Calculations on orthorhombic Al4AsSb3 in Amm2 with r2SCAN yield a theoretical density of 4.100 g/cc, an avg. NN distance rNN of 2.576 Å, a lattice constant a of 4.282 Å, a b of 8.566 Å, a c-axis lattice parameter of 12.10 Å and a mean distance between the aluminum site and the 4 closest atoms of 2.623 Å.
With r2SCAN, we obtain for rhombohedral IrKS2 in R3m a min. optical phonon freq. at Γ (imag. as negative) of 107.2 1/cm, an average lattice thermal conductivity at 300 K of 16.71 W/(m·K), a lattice thermal conductivity perpendicular to the c axis at 300 K of 23.29 W/(m·K), a lattice thermal conductivity κL along c at 300 K of 3.564 W/(m·K) and a lattice thermal conductivity (κxx + κyy + κzz)/3 at 300 K with one isotope per element of 17.13 W/(m·K).
With r2SCAN, we obtain for β-Ti3Au in Pm-3n a net magnetization of 0.0 μB per atom.
With r²SCAN with spin–orbit coupling, we obtain for orthorhombic red copper oxide in Imma (remark: The undoped crystal's own electrons and holes change the coefficient by 10 μV/K or more up to 10²⁰ per cm³ at 300 K, up to 10²¹ at 600 K and up to 10²¹ at 900 K, and the second set's often at heavier doping and lower temperature too. Those values, of which some even have their sign reversed, hang on the overlap, and on giving electrons and holes the same relaxation time. r2SCAN can close a real gap. HSE06 gives these bands a gap of 0.80 eV) an intrinsic σ/τ along the a axis at 300 K of 3.4 ×10¹⁸ per Ω m s, an intrinsic σ/τ along the a axis at 600 K of 7.7 ×10¹⁸ per Ω m s, an intrinsic σ/τ along the a axis at 900 K of 13 ×10¹⁸ per Ω m s, a relaxation-time-normalized electrical conductivity of the undoped crystal parallel to the b axis at 300 K of 2.6 ×10¹⁸ per Ω m s, a relaxation-time-normalized electrical conductivity of the undoped crystal parallel to the b axis at 600 K of 6.0 ×10¹⁸ per Ω m s and a relaxation-time-normalized electrical conductivity of the undoped crystal parallel to the b axis at 900 K of 10 ×10¹⁸ per Ω m s.
With r²SCAN+rVV10, we obtain for face-centered cubic aluminum(100) on top of cubic TiPtGe(100) (remark: this method failed a lab check: work of separation) an interfacial work of separation of 2.74 J m-2.
Calculations on the monoclinic BiF5Sr(010) surface in C2/c (8.0 Å film) with r2SCAN yield a surface formation energy of 0.5 J m-2.
With r2SCAN, we obtain for orthorhombic Ga3GeLa4 in Pmm2 a free-carrier plasma frequency of 2.25 eV, a root-mean-square Fermi velocity of 3.01 ×10⁵ m/s, a product of electrical resistivity ρ and carrier mean free path λ of 32.3 ×10⁻¹⁶ Ω m², a minimum plasma frequency of 1.57 eV, a highest plasma frequency ωp in any direction of 3.16 eV and a best-axis ρλ of 17.2 ×10⁻¹⁶ Ω m².
Calculations on monoclinic O6PdSr2Y in P21/c with r2SCAN yield a mean Sr Bader volume of 16.5 Å^3, a mean Y Bader volume of 11.7 Å^3, a mean Pd Bader volume of 10.2 Å^3 and a mean O Bader volume of 13.6 Å^3.